- Zr6MnSe2 (P-62m): DFT-r2SCAN zirconium 4d density of states at the Fermi energy per eV per zirconium atom 0.72, manganese 3d density of states at the Fermi energy per eV per manganese atom 0.67, selenium 4p density of states at the Fermi energy per eV per selenium atom 0.055
- Al6Ga2Rh (P-62m, hexagonal): DFT-r2SCAN rhodium 4d density of states at the Fermi energy per eV per rhodium atom 0.16, gallium 4s density of states at the Fermi energy per eV per gallium atom 0.020, gallium 4p density of states at the Fermi energy per eV per gallium atom 0.21, aluminum 3p density of states at the Fermi energy per eV per aluminum atom 0.16
- In4Pt2LaCa (Amm2, orthorhombic): DFT-r2SCAN calcium 3d density of states at the Fermi energy per eV per calcium atom 0.33, lanthanum 5d density of states at the Fermi energy per eV per lanthanum atom 0.85, lanthanum 4f density of states at the Fermi energy per eV per lanthanum atom 0.077, platinum 5d density of states at the Fermi energy per eV per platinum atom 0.16, indium 5s density of states at the Fermi energy per eV per indium atom 0.062, indium 5p density of states at the Fermi energy per eV per indium atom 0.44
- Bi2SnCa2 (P63/mmc, hexagonal): r²SCAN+rVV10 calcium 3d density of states at the Fermi energy per eV per calcium atom 0.11, tin 5s density of states at the Fermi energy per eV per tin atom 0.035, tin 5p density of states at the Fermi energy per eV per tin atom 0.29, bismuth 6s density of states at the Fermi energy per eV per bismuth atom 0.018, bismuth 6p density of states at the Fermi energy per eV per bismuth atom 0.15
- In2Pt2Ca3 (Pbcm, orthorhombic): DFT-r2SCAN calcium 3d density of states at the Fermi energy per eV per calcium atom 0.20, platinum 5d density of states at the Fermi energy per eV per platinum atom 0.12, indium 5s density of states at the Fermi energy per eV per indium atom 0.022, indium 5p density of states at the Fermi energy per eV per indium atom 0.59
- Sn2V6YGe4 (P6/mmm, hexagonal): DFT-r2SCAN yttrium 4d density of states at the Fermi energy per eV per yttrium atom 0.10, vanadium 3d density of states at the Fermi energy per eV per vanadium atom 0.48, tin 5s density of states at the Fermi energy per eV per tin atom 0.009, tin 5p density of states at the Fermi energy per eV per tin atom 0.092, germanium 4s density of states at the Fermi energy per eV per germanium atom 0.005, germanium 4p density of states at the Fermi energy per eV per germanium atom 0.037
- Ga5ZnSc6 (Cmmm, orthorhombic): DFT-r2SCAN scandium 3d density of states at the Fermi energy per eV per scandium atom 0.63, zinc 3d density of states at the Fermi energy per eV per zinc atom 0.010, gallium 4s density of states at the Fermi energy per eV per gallium atom 0.024, gallium 4p density of states at the Fermi energy per eV per gallium atom 0.11
- Li4Sm3Ge4 (Immm): DFT-r2SCAN samarium 5d density of states at the Fermi energy per eV per samarium atom 0.36, germanium 4s density of states at the Fermi energy per eV per germanium atom 0.009, germanium 4p density of states at the Fermi energy per eV per germanium atom 0.31
- ordered Mg2In2.5Ga0.5 (P-1, triclinic): DFT-r2SCAN indium 5s density of states at the Fermi energy per eV per indium atom 0.12, indium 5p density of states at the Fermi energy per eV per indium atom 0.36, gallium 4s density of states at the Fermi energy per eV per gallium atom 0.12, gallium 4p density of states at the Fermi energy per eV per gallium atom 0.38
- Au2AgIn (Fm-3m): DFT-r2SCAN gold 5d density of states at the Fermi energy per eV per gold atom 0.073, silver 4d density of states at the Fermi energy per eV per silver atom 0.053, indium 5s density of states at the Fermi energy per eV per indium atom 0.13, indium 5p density of states at the Fermi energy per eV per indium atom 0.39
- InZrIr2 (I4/mmm, tetragonal): DFT-r2SCAN iridium 5d density of states at the Fermi energy per eV per iridium atom 0.20, zirconium 4d density of states at the Fermi energy per eV per zirconium atom 0.25, indium 5s density of states at the Fermi energy per eV per indium atom 0.023, indium 5p density of states at the Fermi energy per eV per indium atom 0.16
- W5Si3-type pentavanadium trisilicide: DFT-r2SCAN vanadium 3d density of states at the Fermi energy per eV per vanadium atom 0.76, silicon 3p density of states at the Fermi energy per eV per silicon atom 0.056
- CuGe3As4 (Pmn21): DFT-r2SCAN copper 3d density of states at the Fermi energy per eV per copper atom 0.036, germanium 4s density of states at the Fermi energy per eV per germanium atom 0.084, germanium 4p density of states at the Fermi energy per eV per germanium atom 0.12, arsenic 4s density of states at the Fermi energy per eV per arsenic atom 0.032, arsenic 4p density of states at the Fermi energy per eV per arsenic atom 0.13
- Zn3Pd4CaSr2 (P-4m2, tetragonal): DFT-r2SCAN strontium 4d density of states at the Fermi energy per eV per strontium atom 0.45, calcium 3d density of states at the Fermi energy per eV per calcium atom 0.35, palladium 4d density of states at the Fermi energy per eV per palladium atom 0.12, zinc 3d density of states at the Fermi energy per eV per zinc atom 0.006
- VCu2Au3 (P4/mmm): DFT-r2SCAN vanadium 3d density of states at the Fermi energy per eV per vanadium atom 0.86, copper 3d density of states at the Fermi energy per eV per copper atom 0.088, gold 5d density of states at the Fermi energy per eV per gold atom 0.089
- RhMg2Y (Cmcm, orthorhombic): DFT-r2SCAN yttrium 4d density of states at the Fermi energy per eV per yttrium atom 0.96, rhodium 4d density of states at the Fermi energy per eV per rhodium atom 0.42